We ran r²SCAN+SOC on orthorhombic intermetallic EuNiZnAl2 [Fmm2, No. 42] (remark: another spin order may be lower) and found that its total magnetic moment is 6.89 μB per formula unit.

When cubic zinc beryllium selenide ZnBe3Se4 [P-43m, No. 215] is calculated with r²SCANh, the total magnetic moment is 0.00 μB per formula unit.

We ran PBE0 on rhombohedral silver chromium fluoride Ag3CrF6 [R-3c, No. 167] (remark: the magnetic order is undecided) and found that its total magnetic moment is 3.0 μB per formula unit.

We ran optB88-vdW on FeNi4 [I4/m] and found that its total magnetic moment is 5.05 μB per formula unit.